DFT results

DFT-PBEsol predicts that Ca2PdO4 (Cmmm) has a computed electronic band gap of 1.0 eV.
DFT-r2SCAN predicts that Cs2KLa3TeSe5 (Cm, No. 8) has a mass density of 4.702 g cm⁻³, a nearest-neighbor distance averaged over all atoms of 3.167 Å, a lattice parameter a of 7.834 Å, a unit-cell edge length b of 13.57 Å, a length of lattice vector c of 8.633 Å and a conventional unit cell angle β of 106.8 degrees.
DFT-r2SCAN gives a (151)-oriented surface of Ru-Ir compound RuIr5 (Cmmm, No. 65) an E_surf of 2.9 J/m².
DFT-r2SCAN predicts that La2IrPt3Ge4 (P-4m2) has a Vzz at the La nucleus of 3.84 ×10²¹ V/m², a η of the EFG at La of 0.37, an absolute value of the nuclear quadrupole coupling constant of lanthanum of 19.1 MHz and a maximum lanthanum nuclear quadrupole resonance (NQR) frequency of 4.04 MHz.
DFT-r2SCAN gives a (310)-oriented surface of cadmium beryllium oxide Cd2BeO3 (Cmc2_1, No. 36) (outermost layer O, subsurface Cd) an E_surf of 0.9 J/m².
SevenNet-l3i5 (machine-learned potential) predicts that a (001)-oriented surface of Ca-Pd-Au compound Ca2Pd2Au3 (C2/m, No. 12) (film thickness 6.4 Å) has an E_surf of 0.8 J/m².
r²SCAN+rVV10 predicts that NiTeSe (Cm, No. 8) (remark: elastically unstable) has a C11 of 116 GPa, a C12 of 54.0 GPa, a C13 of 28.0 GPa, a C22 of 126 GPa, a C23 of 28.1 GPa and a C33 of 47.0 GPa.
DFT-r2SCAN predicts that scheelite CsRuO4 has an electron effective mass m* of 6.90 m_e.